Crystal & Functional & Barrier height for holes going from K$_3$OI to Si [eV] & Barrier height for electrons going from Si to K$_3$OI [eV] \\
\hline
Pm-3m K3OI(100) on Fd-3m Si(100), fit 4 & r2SCAN+rVV10 with HSE06 band edges & -0.701 & 0.539 \\